Calculated properties

When rhombohedral Sc2NS [R3m] is calculated with PBEsol (remark: without LO-TO splitting), the highest-frequency Γ mode without LO–TO splitting is 466 cm^-1. When tetragonal Hf2Ge [I4/mcm] (-3% (001) biaxial strain) is calculated with HSE06 (remark: without LO-TO splitting), the highest-frequency Γ mode without LO–TO splitting is 258 cm^-1.